| compound | symmetry | theory | remark | Drude plasma energy (along c) [eV] | resistivity times mean free path, ρλ (along c) [10⁻¹⁶ Ω m²] |
|---|---|---|---|---|---|
| La<sub>2</sub>AgCuSi<sub>2</sub> | #187 | r2SCAN | doubtful: two programs disagree under PBEsol | 0.837 | 177.5 |
| BaCaZn<sub>2</sub>Ge<sub>2</sub> | #164 | PBEsol | doubtful | 1.173 | 124.0 |